{"formula": "ordered Cs₀.₅K₁.₅AuP", "sg": "Pm, monoclinic", "xc": "GGA-PBEsol", "lowest q = 0 optical phonon frequency ν_opt (minus sign if imaginary) [cm⁻¹]": 39.69}